The (110) surface of Pt2B (Pnnm) (ending in Pt over Pt and 2 B) was studied in r2SCAN, where its surface energy equals 1.57 J/m2.
Negative charge carriers (e⁻) in CuZnGaSe3 (Cm) was studied in r2SCAN + spin-orbit coupling (remark: The undoped crystal's own electrons and holes change the coefficient by 10 μV/K or more up to 10¹⁸ per cm³ at 600 K and up to 10¹⁸ at 900 K, and the second set's often at heavier doping and lower temperature too. Those values hang on the gap, and on giving electrons and holes the same relaxation time. r2SCAN usually makes a gap too narrow. HSE06 gives these bands a gap of 1.17 eV), where its highest power factor over relaxation time (300 K) equals 1.3 ×10¹⁰ W/(m K² s), its highest power factor over relaxation time (600 K) equals 6.5 ×10¹⁰ W/(m K² s) and its highest power factor over relaxation time (900 K) equals 16 ×10¹⁰ W/(m K² s).
ScMo2O6 (P21) was studied in HSE06, where its free path beyond which half of the heat is carried at 300 K by the Boltzmann equation in HSE06 equals 54.5 nm and its share of the heat-carrying phonons' scattering that is by four-phonon collisions at 300 K by the Boltzmann equation in HSE06 equals 4.1 %.
Within r2SCAN, LaYAu2 (Amm2) is found to have a plasma frequency of 3.53 eV, a rms Fermi velocity of 4.46 ×10⁵ m/s, a resistivity times mean free path of 18.3 ×10⁻¹⁶ Ω m², a lowest plasma frequency of 3.27 eV, a highest plasma frequency of 3.80 eV and a resistivity times mean free path along best axis of 15.4 ×10⁻¹⁶ Ω m².
Within r2SCAN+SOC, FrAsH (C2/m) is found to have a mean electron effective mass of 0.35 m_e.
Within HSE06, VMnAl2 (F-43m) (-3% uniaxial strain along [110], other dimensions held) is found to have a mean distance to the nearest neighbour of 2.464 Å, a shortest distance from V to its first shell of neighbours of 2.432 Å and a longest distance from V to its first shell of neighbours of 2.581 Å.
Within r2SCAN with HSE06 band edges, La substituting for Ca in Ca4NiO6 (R-3c) (site 18e at 0.37 0 0.25, in equilibrium with the phases into which the crystal would decompose) (remark: further charges may be stable) is found to have a formation energy with Fermi level at valence band top (charge +1) of -1.28 eV and a formation energy with Fermi level at valence band top (charge 0) of 0.83 eV.
Within r2SCAN+rVV10, Ruddlesden–Popper Cs2SnI2Cl2 (I4/mmm) is found to have a band centre from the valence band top (filled shells, I 5p) of -2.10 eV, an electrons per atom (filled shells, Cl 3p) of 5.6 and a band centre from the valence band top (filled shells, Cl 3p) of -3.82 eV.
Within PBEsol, EuTl2 (P63/mmc) is found to have a resistivity at 300 K (a) of 45 μΩ cm, a resistivity at 300 K (b) of 46 μΩ cm and a resistivity at 300 K (c) of 91 μΩ cm.
Within r2SCAN+rVV10, CeCd2I8 (C2/m) is found to have an energy above hull of 106 meV/atom, a cohesive energy of 2.58 eV/atom, a density of 4.97 g/cm³ and a formation energy with spin-orbit coupling of -0.882 eV/atom.
Cr on Zr's site in Bi2ZnZrO6 (R3) (in the growth that favours it most) was studied in r2SCAN with HSE06 band edges, where its formation energy with Fermi level at valence band top (charge +2) equals -2.69 eV, its formation energy with Fermi level at valence band top (charge +1) equals -1.24 eV, its formation energy with Fermi level at valence band top (charge 0) equals 0.30 eV, its formation energy with Fermi level at valence band top (charge -1) equals 2.08 eV, its formation energy with Fermi level at valence band top (charge -2) equals 6.10 eV and its formation energy with Fermi level at valence band top (charge -3) equals 9.98 eV.
Holes in K2NaYF6 (Fm-3m) was studied in r2SCAN + spin-orbit coupling (remark: The holes are so heavy that they may hop rather than move in bands, which the calculation assumes), where its highest power factor over relaxation time (300 K) equals 29 ×10¹⁰ W/(m K² s), its highest power factor over relaxation time (600 K) equals 30 ×10¹⁰ W/(m K² s) and its highest power factor over relaxation time (900 K) equals 28 ×10¹⁰ W/(m K² s).